Computed values

compound & symmetry & method & result \\
\hline
AgBiO4Zn & Imma, no. 74 & r²SCAN & field gradient Vzz (Zn) 6.85 ×10²¹ V/m²; field gradient's asymmetry (Zn) 0.37; quadrupole coupling size (Zn) 20.2 MHz; highest NQR line (Zn) 5.90 MHz \\
Pt2Rh5W & I4/mmm, no. 139 & r²SCAN & field gradient Vzz (W) -3.60 ×10²¹ V/m²; field gradient's asymmetry (W) 0.00 \\
ordered AgAlTe1.5Se0.5 & C2, no. 5 & r²SCAN+rVV10 & field gradient Vzz (Ag) 3.17 ×10²¹ V/m²; field gradient's asymmetry (Ag) 0.20; field gradient Vzz (Al) -0.20 ×10²¹ V/m²; field gradient's asymmetry (Al) 0.39; quadrupole coupling size (Al) 0.726 MHz; highest NQR line (Al) 0.212 MHz \\
CsSi2BO6 & I41/acd & r²SCAN & field gradient Vzz (Cs) 4.30 ×10²¹ V/m²; field gradient's asymmetry (Cs) 0.17; quadrupole coupling size (Cs) 0.357 MHz; highest NQR line (Cs) 0.076 MHz; field gradient Vzz (Si) 2.04 ×10²¹ V/m²; field gradient's asymmetry (Si) 0.53 \\
alpha-BeI2 & Ibam & r²SCAN+rVV10 & field gradient Vzz (Be) 0.032 ×10²¹ V/m²; field gradient's asymmetry (Be) 0.08; quadrupole coupling size (Be) 0.040 MHz; highest NQR line (Be) 0.020 MHz; field gradient Vzz (I) -35.4 ×10²¹ V/m²; field gradient's asymmetry (I) 0.12 \\
CsF4Fe & Pmma, no. 51 & r²SCAN+U & field gradient Vzz (Cs) -1.12 ×10²¹ V/m²; field gradient's asymmetry (Cs) 0.93; quadrupole coupling size (Cs) 0.093 MHz; highest NQR line (Cs) 0.018 MHz; field gradient Vzz (Fe) -8.00 ×10²¹ V/m²; field gradient's asymmetry (Fe) 0.06 \\
NiPd2Sc3Sn3 & P-62m, no. 189 & r²SCAN & field gradient Vzz (Sc) -1.28 ×10²¹ V/m²; field gradient's asymmetry (Sc) 0.55; quadrupole coupling size (Sc) 6.83 MHz; highest NQR line (Sc) 1.42 MHz; field gradient Vzz (Ni) 3.25 ×10²¹ V/m²; field gradient's asymmetry (Ni) 0.00 \\
PtSc2Si & Amm2, no. 38 & r²SCAN & field gradient Vzz (Si) 2.00 ×10²¹ V/m²; field gradient's asymmetry (Si) 0.35 \\
CrLiS4Sn & Imma, no. 74 & r²SCAN & field gradient Vzz (Li) -0.041 ×10²¹ V/m²; field gradient's asymmetry (Li) 0.81; quadrupole coupling size (Li) 0.039 MHz; highest NQR line (Li) 0.022 MHz; field gradient Vzz (Cr) -0.81 ×10²¹ V/m²; field gradient's asymmetry (Cr) 0.28 \\
AlIMgO6 & P-31c, no. 163 & r²SCAN & field gradient Vzz (Mg) -0.155 ×10²¹ V/m²; field gradient's asymmetry (Mg) 0.00; quadrupole coupling size (Mg) 0.745 MHz; highest NQR line (Mg) 0.223 MHz; field gradient Vzz (Al) 0.67 ×10²¹ V/m²; field gradient's asymmetry (Al) 0.00 \\
BaPbCdBr6 & P-31c & r²SCAN+rVV10 & field gradient Vzz (Ba) 1.04 ×10²¹ V/m²; field gradient's asymmetry (Ba) 0.00; quadrupole coupling size (Ba) 5.91 MHz; highest NQR line (Ba) 2.95 MHz; field gradient Vzz (Pb) 3.54 ×10²¹ V/m²; field gradient's asymmetry (Pb) 0.00 \\
AlMnO5Y & Pbam, no. 55 & r²SCAN+U & field gradient Vzz (Al) 2.15 ×10²¹ V/m²; field gradient's asymmetry (Al) 0.01; quadrupole coupling size (Al) 7.62 MHz; highest NQR line (Al) 2.29 MHz \\
Rb2UBr2Cl4 & C2/m & r²SCAN+U & field gradient Vzz (Rb) 0.71 ×10²¹ V/m²; field gradient's asymmetry (Rb) 0.47; quadrupole coupling size (Rb) 2.28 MHz; highest NQR line (Rb) 1.18 MHz; field gradient Vzz (Br) 5.84 ×10²¹ V/m²; field gradient's asymmetry (Br) 0.11 \\
Al4IrNiY2 & Amm2, no. 38 & r²SCAN & field gradient Vzz (Ni) 2.49 ×10²¹ V/m²; field gradient's asymmetry (Ni) 0.40; quadrupole coupling size (Ni) 9.75 MHz; highest NQR line (Ni) 5.01 MHz \\
HfMg4Zn5 & P4/mmm, no. 123 & r²SCAN & field gradient Vzz (Hf) 13.3 ×10²¹ V/m²; field gradient's asymmetry (Hf) 0.00; quadrupole coupling size (Hf) 1087 MHz; highest NQR line (Hf) 233 MHz \\
MgNb4Pt5 & P4/mmm, no. 123 & r²SCAN & field gradient Vzz (Mg) 0.01 ×10²¹ V/m² \\
AcCaCl6Rb & P-31c, no. 163 & r²SCAN+rVV10 & field gradient Vzz (Rb) 1.15 ×10²¹ V/m²; field gradient's asymmetry (Rb) 0.00; quadrupole coupling size (Rb) 3.72 MHz; highest NQR line (Rb) 1.86 MHz; field gradient Vzz (Ca) 0.21 ×10²¹ V/m²; field gradient's asymmetry (Ca) 0.00 \\
CsGeNO & Pca2_1, no. 29 & r²SCAN & field gradient Vzz (Cs) 10.4 ×10²¹ V/m²; field gradient's asymmetry (Cs) 0.80; quadrupole coupling size (Cs) 0.861 MHz; highest NQR line (Cs) 0.172 MHz; field gradient Vzz (Ge) -5.82 ×10²¹ V/m²; field gradient's asymmetry (Ge) 0.45 \\
K2O4Se & Fddd, no. 70 & r²SCAN & field gradient Vzz (O) 17.0 ×10²¹ V/m²; field gradient's asymmetry (O) 0.04; quadrupole coupling size (O) 10.5 MHz; highest NQR line (O) 3.15 MHz \\
PdRhSbSnSr & P4/nmm, no. 129 & r²SCAN & field gradient Vzz (Sb) -1.91 ×10²¹ V/m²; field gradient's asymmetry (Sb) 0.00; quadrupole coupling size (Sb) 25.1 MHz; highest NQR line (Sb) 7.54 MHz \\
cubic GaMo4Se8 & - & r²SCAN & field gradient Vzz (Ga) 0.48 ×10²¹ V/m²; field gradient's asymmetry (Ga) 0.39; quadrupole coupling size (Ga) 1.98 MHz; highest NQR line (Ga) 1.01 MHz; field gradient Vzz (Mo) -2.54 ×10²¹ V/m²; field gradient's asymmetry (Mo) 0.59 \\
SnTeZr & I4/mmm, no. 139 & r²SCAN & field gradient Vzz (Te) -3.05 ×10²¹ V/m²; field gradient's asymmetry (Te) 0.00 \\
Ir3MnO12Rb2 & R-3m, no. 166 & r²SCAN & field gradient Vzz (Rb) 0.40 ×10²¹ V/m²; field gradient's asymmetry (Rb) 0.00; quadrupole coupling size (Rb) 1.30 MHz; highest NQR line (Rb) 0.649 MHz \\
Ga6Mg2Pt & C2/m, no. 12 & r²SCAN & field gradient Vzz (Mg) 0.97 ×10²¹ V/m²; field gradient's asymmetry (Mg) 0.05; quadrupole coupling size (Mg) 4.67 MHz; highest NQR line (Mg) 1.40 MHz \\
Pd6SnTa & P4/mmm, no. 123 & r²SCAN & field gradient Vzz (Ta) -1.47 ×10²¹ V/m²; field gradient's asymmetry (Ta) 0.00; quadrupole coupling size (Ta) 113 MHz; highest NQR line (Ta) 24.2 MHz \\
Br6InK2La & P2_1/c, no. 14 & r²SCAN+rVV10 & field gradient Vzz (K) 0.93 ×10²¹ V/m²; field gradient's asymmetry (K) 0.91; quadrupole coupling size (K) 1.36 MHz; highest NQR line (K) 0.766 MHz; field gradient Vzz (La) -1.48 ×10²¹ V/m²; field gradient's asymmetry (La) 0.70 \\
NaPb & I4_1/acd, no. 142 & r²SCAN & field gradient Vzz (Pb) 17.8 ×10²¹ V/m²; field gradient's asymmetry (Pb) 0.81 \\
CsLaSnBr6 & P312 & r²SCAN+rVV10 & field gradient Vzz (Cs) 1.20 ×10²¹ V/m²; field gradient's asymmetry (Cs) 0.00; quadrupole coupling size (Cs) 0.099 MHz; highest NQR line (Cs) 0.021 MHz; field gradient Vzz (La) -0.73 ×10²¹ V/m²; field gradient's asymmetry (La) 0.00 \\
La3Ga3Al2SnO14 & P321 & r²SCAN & field gradient Vzz (La) -7.04 ×10²¹ V/m²; field gradient's asymmetry (La) 0.62; quadrupole coupling size (La) 35.1 MHz; highest NQR line (La) 7.22 MHz; field gradient Vzz (Ga) -6.24 ×10²¹ V/m²; field gradient's asymmetry (Ga) 0.06 \\
Mg3AuZn2 & Cmmm & r²SCAN & field gradient Vzz (Zn) -0.18 ×10²¹ V/m²; field gradient's asymmetry (Zn) 0.74; quadrupole coupling size (Zn) 0.518 MHz; highest NQR line (Zn) 0.143 MHz \\
BaAsH & P21/m & r²SCAN+rVV10 & field gradient Vzz (Ba) -0.75 ×10²¹ V/m²; field gradient's asymmetry (Ba) 0.29; quadrupole coupling size (Ba) 4.29 MHz; highest NQR line (Ba) 2.18 MHz; field gradient Vzz (As) 27.9 ×10²¹ V/m²; field gradient's asymmetry (As) 0.00 \\
Y3NiAlS7 & P63 & r²SCAN & field gradient Vzz (Y) -5.65 ×10²¹ V/m²; field gradient's asymmetry (Y) 0.27; field gradient Vzz (Ni) 1.11 ×10²¹ V/m²; field gradient's asymmetry (Ni) 0.00; quadrupole coupling size (Ni) 4.34 MHz; highest NQR line (Ni) 2.17 MHz \\